Sc3SbTe2 (C2/c, no. 15)
functional: r2SCAN+rVV10
Bader partial charge averaged over Sc sites: 1.54 e
Bader partial charge averaged over Sb sites: -1.77 e
Bader partial charge averaged over Te sites: -1.43 e

SnRhY4 (C2/c, no. 15)
functional: DFT-r2SCAN
formation energy from the elements: -0.63 eV/atom